## Cs4InBr6 (P4/mnc)
r2SCAN+rVV10 results
absolute value of eQV_zz/h at the indium nucleus: 153 MHz
highest nuclear quadrupole resonance frequency of indium: 25.5 MHz

## tetragonal Pd<sub>14</sub>CrGe (No. 123)
DFT-r2SCAN results
absolute value of eQV_zz/h at the germanium nucleus: 10.2 MHz
highest nuclear quadrupole resonance frequency of germanium: 1.70 MHz

## orthorhombic TiCuSrSe<sub>3</sub> (No. 63)
DFT-r2SCAN results
absolute value of eQV_zz/h at the copper nucleus: 0.422 MHz
highest nuclear quadrupole resonance frequency of copper: 0.224 MHz
principal EFG component V<sub>zz</sub> at the Ti site: -5.54 ×10²¹ V/m²
EFG asymmetry (Ti): 0.87
absolute value of eQV_zz/h at the titanium nucleus: 33.1 MHz
highest nuclear quadrupole resonance frequency of titanium: 6.52 MHz

## hexagonal BaNaAs (No. 189)
r2SCAN+rVV10 results
absolute value of eQV_zz/h at the barium nucleus: 62.9 MHz
highest nuclear quadrupole resonance frequency of barium: 31.5 MHz